At the r²SCAN with HSE06 band edges level, a Ca vacancy in SrCaSi [Pnma, no. 62] (in the growth that favours it most) (remark: further charges may be stable) shows a defect formation enthalpy with the Fermi energy at midgap of 1.83 eV.

At the r²SCAN+U level, SrV3(BO3)4 [P1, no. 1] shows a calculated minimum vertical gap between the valence and conduction bands of 0.15 eV.

At the DFT-r2SCAN level, Ag7Nb(SO4)6 [R-3, no. 148] shows a valence-band separation Ev1 − Ev2 of 0.00 eV.

According to DFT-r2SCAN, a dilute La solute in CaAg2Ge2 [I4/mmm] (remark: it replaces Ca) has an enthalpy of dissolution per solute atom at saturation of -0.10 eV and a solute-induced volume change of 3.6 Å³ per solute atom.